Simulation summary

Calculations on Y2O6Se in I4_1/acd with r²SCAN yield a mean Bader charge (Y) of 2.27 e, a mean Bader charge (Se) of 2.97 e and a mean Bader charge (O) of -1.25 e. Calculations on calcium zirconium trioxide in Cmcm with r²SCAN yield a hole mass (along a) of 1.2 m_e, a hole mass (along b) of 2.0 m_e and a hole mass (along c) of 4.1 m_e. With GGA-PBEsol, we obtain for Y2InSbO7 in Ama2 a lowest optical phonon at the zone centre (negative if imaginary) of 91.46 cm⁻¹, a mean electronic relative permittivity of 4.468 and a long-wavelength refractive index (mean over directions) of 2.114. Calculations on CaSrGe2O6 in Pmn2_1 with HSE yield a computed band gap of 3.03 eV. Calculations on holes in CaBi2Se4 in R-3m with r2SCAN + spin-orbit coupling (remark: The undoped crystal's own electrons and holes change the coefficient by 10 μV/K or more up to 10¹⁸ per cm³ at 600 K and up to 10¹⁹ at 900 K, and the second set's often at heavier doping and lower temperature too. Those values, of which some even have their sign reversed, hang on the gap, and on giving electrons and holes the same relaxation time. r2SCAN usually makes a gap too narrow. HSE06 gives these bands a gap of 0.58 eV) yield a Seebeck coefficient at 300 K (doping 1e+18 per cm³) of 380 μV/K, a Seebeck coefficient at 300 K (doping 1e+19 per cm³) of 201 μV/K and a Seebeck coefficient at 300 K (doping 1e+20 per cm³) of 85 μV/K. With r2SCAN+U, we obtain for Mn8La7SrO24 in Pm-3m a net magnetic moment of 0.78 μB/atom. Calculations on GaPtMg2La in I4mm with r²SCAN yield a quadrupole coupling size (Mg) of 4.25 MHz, a highest NQR line (Mg) of 1.20 MHz, a field gradient Vzz (Ga) of -3.91 ×10²¹ V/m², a field gradient's asymmetry (Ga) of 0.00, a quadrupole coupling size (Ga) of 16.2 MHz and a highest NQR line (Ga) of 8.09 MHz. Calculations on BeLa2BaO5 in P2_1/c with r²SCAN yield a strongest infrared line of 199 cm-1, a strongest infrared line's intensity of 956 km/mol, a total infrared intensity of 7889 km/mol and a highest polar longitudinal frequency of 814 cm-1.